First-principles data

compound, space group, system, theory, remark, result, experimental value
tetragonal AlB2N2P, "I-4m2, tetragonal", +1.2% (001) biaxial strain, DFT-r2SCAN, -, harmonic mean of the directional hole effective masses 0.391 m₀, -
lithium fluoride (LiF), -, -0.5% (111) biaxial strain, DFT-PBEsol, doubtful, harmonic mean of the directional hole effective masses 2.291 m₀, -
cristobalite-type boron phosphate, -, -, GLLB-SC, doubtful, harmonic mean of the directional hole effective masses 2.827 m₀, -
tetragonal Al3P2Sb, "I-4m2, tetragonal", -, PW91+SOC, -, harmonic mean of the directional hole effective masses 0.266 m₀, -
hexagonal lithium arsenide (Li3As), "P6_3/mmc, hexagonal", -, PBEsol+SOC, -, harmonic mean of the directional hole effective masses 0.434 m₀, -
zinc telluride (ZnTe), -, 1 GPa, LAK, -, harmonic mean of the directional hole effective masses 0.237 m₀, "ZnTe (zincblende, F-43m) at ambient pressure: hole mass = 0.6 m_e"
rhombohedral Sr2BiTaO6, "R-3, rhombohedral", -, vdW-DF-cx, -, harmonic mean of the directional hole effective masses 0.498 m₀, -
triclinic ReSSe, "P-1, triclinic", -2% (001) biaxial strain, PBE+D3(BJ), -, harmonic mean of the directional hole effective masses 0.952 m₀; elastic strain energy 13.60 meV/atom; mean in-plane stress σ_∥ (positive = tensile) -5.813 GPa, -
PbMgO2, P4mm, -, rev-vdW-DF2, doubtful, harmonic mean of the directional hole effective masses 1.232 m₀, -
monoclinic AlIn2GaN4, "Cm, monoclinic", sheared by +0.75% between the [010] and [100] axes, DFT-PBE, -, harmonic mean of the directional hole effective masses 0.274 m₀; elastic strain energy 0.164 meV/atom; shear stress 0.521 GPa, -
hexagonal ZrSiC2, "P6_3mc, hexagonal", -, DFT-PBE, -, harmonic mean of the directional hole effective masses 0.721 m₀, -
trigonal CaZnSe2, "P3m1, trigonal", -, DFT-PBEsol, -, harmonic mean of the directional hole effective masses 0.638 m₀; elastic constant C11 55.03 GPa; elastic constant C12 32.35 GPa; elastic constant C13 34.71 GPa; elastic constant C33 82.92 GPa, -
HgZnS2, P3m1, -, PBEsol+D3(BJ), -, harmonic mean of the directional hole effective masses 0.187 m₀, -
gallium(III) phosphide (GaP), -, 2 GPa, PBE+D3, doubtful, harmonic mean of the directional hole effective masses 0.215 m₀, "GaP (sphalerite, F-43m) at ambient pressure: hole mass = 0.67 m_e"
cubic ordered AlSb0.25As0.75, "P-43m, cubic", -, DFT (LDA), -, harmonic mean of the directional hole effective masses 0.210 m₀; modulus of rigidity (Hill average) 39.50 GPa; E_Hill 99.46 GPa; maximum phonon frequency at Γ (simulation cell) 392.9 cm^-1; enthalpy of mixing ΔH_mix from the F-43m end members AlAs and AlSb 27.24 meV/atom; ν (Hill average) 0.259, -
tetragonal LiPGeO4, "I-4, tetragonal", -, WC, doubtful, harmonic mean of the directional hole effective masses 2.551 m₀, -